DFT results

skutterudite Co2Ge3S3 (R-3)
functional: r2SCAN meta-GGA
shear modulus: 91.7 GPa
Young's modulus: 219 GPa
Poisson ratio: 0.19
density: 5.60 g/cm³
hydrostatic bulk modulus: 119 GPa
universal anisotropy index: 0.07
experiment: Co2Ge3S3 (R3): density 5.54 g/cm³ (directly measured density)

Y4C2BiS (P-6m2)
functional: r2SCAN meta-GGA
shear modulus: 58.9 GPa
Young's modulus: 146 GPa
Poisson ratio: 0.24
density: 6.13 g/cm³
hydrostatic bulk modulus: 95.2 GPa
universal anisotropy index: 0.04

C$_{12}$H$_{10}$MnN$_{4}$O$_{10}$ (C2/c, monoclinic)
functional: r2SCAN+rVV10
shear modulus: 14.3 GPa
Young's modulus: 36.5 GPa
Poisson ratio: 0.28
density: 2.05 g/cm³
hydrostatic bulk modulus: 26.0 GPa
universal anisotropy index: 1.2

Sr2Rh3PtGe4 (P-4m2)
functional: r2SCAN meta-GGA
shear modulus: 26.7 GPa
Young's modulus: 74.4 GPa
Poisson ratio: 0.39
density: 8.52 g/cm³
hydrostatic bulk modulus: 113 GPa
universal anisotropy index: 2.3